Simulation summary

GaGeO3 (P-31m) by HSE06 -> bulk modulus calculated with the HSE06 hybrid functional 137.9 GPa, G_HSE06 65 GPa, Young's modulus E from the HSE06 hybrid functional 168 GPa
AlCOSc (R-3m) by HSE06 -> bulk modulus calculated with the HSE06 hybrid functional 187.4 GPa, G_HSE06 132 GPa, Young's modulus E from the HSE06 hybrid functional 320 GPa